DFT results

compound  space group  functional  remark  result
tetragonal tungsten digermanide  I4/mmm  PBE  -  unit cell volume (Z = 2) 93.58 Å³
C49 hafnium disilicide  Cmcm  AM05  -  volume of the conventional unit cell (12 atoms) 189.6 Å³
orthorhombic AlIr2O6  Cmmm  r2SCAN  -  cell volume (36 atoms) 364.3 Å³
orthorhombic Ga2YZn4  Cmmm  PBEsol  -  cell volume V 231.7 Å³; number of formula units Z 2
orthorhombic La2STe2  Cmc21  r2SCANh  -  cell volume (Z = 4) 673.2 Å³; volume per atom 33.66 Å³
tetragonal Al2AsP  P-4m2  PET-MAD-S 1.6+D3(BJ) (machine-learned potential)  -  volume of the unit cell 171.0 Å³; number of formula units Z 2; volume per atom 21.38 Å³
monoclinic AsBi2In2Na2Sb5  P21/m  r2SCAN  -  unit cell volume 785.3 Å³; number of formula units Z 2
cubic GeOs2Ti  Fm-3m  PBEsol  -  volume of the unit cell (16 atoms) 222.8 Å³
Sr5SnBr6  C2/m  r2SCAN+rVV10  -  volume of the conventional unit cell 920.2 Å³; number of formula units Z 2
tetragonal barium trisulfide  P-421m  PET-OMat-S (machine-learned potential)  -  unit cell volume 206.6 Å³; number of atoms in the cell 8
hexagonal Hf3N4Nb  P-6m2  r2SCAN+SOC  -  cell volume V 90.77 Å³; number of formula units Z 1
tetragonal HfInScZn  P4mm  PET-OMat-S (machine-learned potential)  -  cell volume 80.95 Å³; number of formula units Z 1
cubic AgAlNiTi  F-43m  LDA  -  unit cell volume (16 atoms) 218.2 Å³
triclinic Ag2BGaSe3Te  P1  PET-OMAD-S+D3(BJ) (machine-learned potential)  -  unit cell volume 172.0 Å³; number of atoms in the cell 8
rhombohedral La4Sn3  R-3  r2SCAN  -  unit cell volume (hexagonal axes) 1436 Å³; number of formula units Z 6; volume per atom 34.18 Å³
triclinic KSe32Sn30Tc  P1  r2SCAN+rVV10  -  volume of the unit cell 1732 Å³; number of formula units Z 1
HfVBr6  P-31m  r2SCAN+rVV10  -  volume of the conventional unit cell 238.1 Å³; number of formula units Z 1
C2H2N2O  Pnma  r2SCAN+D3(BJ)  doubtful: it relaxed to a cell whose proportions differ from the given one's by over 8%  unit cell volume 303.6 Å³; number of atoms in the cell 28; volume per atom 10.84 Å³
monoclinic magnesium metatitanate  C2/m  r2SCAN  -  unit cell volume 208.8 Å³; number of atoms in the cell 20
stishovite (silicon dioxide)  -  PBE  -  volume of the unit cell 48.06 Å³; number of formula units Z 2; volume per atom 8.010 Å³
quaternary Heusler CoGaMnNi  -  r2SCAN  -  conventional cell volume 189.0 Å³; number of formula units Z 4
HfNbB4  R-3m  r2SCAN  -  volume of the conventional unit cell (hexagonal axes) 356.0 Å³; number of formula units Z 6; volume per atom 9.890 Å³
cubic perovskite cesium lead tribromide  -  RPBE  -  volume of the unit cell 231.9 Å³; number of formula units Z 1
Cs2BeMn2Te4  P42/nnm  r2SCAN+rVV10  -  cell volume 610.6 Å³; number of formula units Z 2